Simulation summary

| formula | symmetry | functional | rms displacement along one axis at 298 K (Cs) [Å] | rms displacement along one axis at 298 K (Na) [Å] | rms displacement along one axis at 298 K (Mn) [Å] | rms displacement along one axis at 298 K (F) [Å] |
|---|---|---|---|---|---|---|
| Cs2NaMnF6 | #139 | r2SCAN+U | 0.113 | 0.134 | 0.093 | 0.123 |